DFT results

| Compound | Symmetry | Theory | Remark | Electronic heat capacity coefficient γ [mJ/(mol K²)] |
|---|---|---|---|---|
| Ti<sub>3</sub>NO<sub>2</sub> | No. 164 | PBEsol+DMFT | - | 10.638 |
| Co<sub>2</sub>FeSn<sub>3</sub> | No. 65 | PBEsol+DMFT | not the ground state | 46.482 |